r2SCAN+rVV10 run on BaGdCuTe₂Se (space group Cmcm, no. 63) finished: CBM effective mass = 0.49 mₑ
r2SCAN+D3(BJ) run on Zn₆Te₅S (space group Cm, no. 8) finished: CBM effective mass = 0.19 mₑ
r2SCAN run on Ba4GdSbO8 (space group Cmmm) finished: CBM effective mass = 0.57 mₑ
r2SCAN+D3(BJ) run on W2MoS4Te2 (space group Cm), sheet, 2 layers finished: CBM effective mass = 0.54 mₑ
LAK run on LaSn₂BiO₆ (space group R-3, no. 148), in the unit cell of LaSn₂TaO₆ finished: CBM effective mass = 0.87 mₑ
r2SCAN+D4+SOC run on Cs₂NaNF₆ (space group Fm-3m, no. 225), P = 3 GPa finished: CBM effective mass = 1.60 mₑ
r2SCAN+D3(BJ) run on C₂H₄N₂O₂ (space group P2₁/c, no. 14), P = 1.5 GPa finished: CBM effective mass = 1.16 mₑ
r2SCAN run on CsSO3F (space group P21/c) finished: CBM effective mass = 0.53 mₑ
r2SCAN run on Sr₂TeO₅ (space group Cmcm, no. 63) finished: CBM effective mass = 0.60 mₑ
r2SCAN+rVV10 run on K₅AgBr₆ (space group C2/m, no. 12) finished: CBM effective mass = 0.42 mₑ
r2SCAN run on YCuSnSe3 (space group Cmcm) finished: CBM effective mass = 0.56 mₑ
r2SCAN+U run on AlVO₃ (space group P2₁/m, no. 11) finished: CBM effective mass = 6.30 mₑ
r2SCAN run on Hg₂GeS₄ (space group I-4, no. 82) finished: CBM effective mass = 0.20 mₑ
TM run on Al₆Te₂Se₃S (space group P3m1, no. 156), (0001) plane strained biaxially by +1% finished: CBM effective mass = 0.47 mₑ
PBEsol run on barium nickel niobate (Ba₃NiNb₂O₉) (space group P-3m1, no. 164) (remark: doubtful) finished: CBM effective mass = 0.99 mₑ
LDA run on ScGaAlN₃ (space group P3m1, no. 156) finished: CBM effective mass = 0.46 mₑ
r2SCAN+rVV10 run on Ba₂Ca₃Bi₄ (space group P2₁/c, no. 14) finished: CBM effective mass = 0.90 mₑ
r2SCAN+rVV10 run on C₁₀H₁₃NO₂S (space group P-1, no. 2) finished: CBM effective mass = 5.10 mₑ
HSE06 run on YLuH₂O₂S₂ (space group Pm, no. 6), (001) plane strained biaxially by +2.4% finished: CBM effective mass = 1.30 mₑ
LDA run on Li₂Lu₂Pd₂SnSi (space group R3m, no. 160), in the unit cell of Li₂Lu₂Pd₂SiGe finished: CBM effective mass = 0.48 mₑ
r2SCAN+U run on barium manganite (BaMnO₃) (space group P-6m2, no. 187) finished: CBM effective mass = 7.00 mₑ
MGGAC run on KRb₂InCl₆ (space group R-3, no. 148) finished: CBM effective mass = 0.80 mₑ
r2SCAN run on Na2PbPuF8 (space group Pmmm) finished: CBM effective mass = 14.00 mₑ
r2SCAN+rVV10 run on BeSb₂ (space group C2/c, no. 15) finished: CBM effective mass = 0.36 mₑ
r2SCAN run on Sr3ZrTi2O9 (space group Cmmm), at 6 GPa finished: CBM effective mass = 0.64 mₑ
r2SCAN+rVV10 run on PtSn(NH₃)₄Cl₆ (space group Cmce, no. 64) finished: CBM effective mass = 1.00 mₑ
SG4 run on CaAl₂ZrO₆ (space group R3, no. 146) (remark: doubtful) finished: CBM effective mass = 2.04 mₑ
r2SCAN run on Cu2Zn(PO4)(OH)3·2H2O (space group P21/c) finished: CBM effective mass = 12.00 mₑ
r2SCAN+rVV10 run on Nb₃TeCl₇ (space group P-3m1, no. 164) finished: CBM effective mass = 6.10 mₑ
r2SCAN+rVV10 run on RbSc₂Cl₆ (space group C2/m, no. 12) finished: CBM effective mass = 5.80 mₑ
r2SCAN+U run on SrAg₂MnV₂O₈ (space group C2/c, no. 15) finished: CBM effective mass = 1.20 mₑ
r2SCAN run on Na₄CuCl₅ (space group R3m, no. 160) finished: CBM effective mass = 0.51 mₑ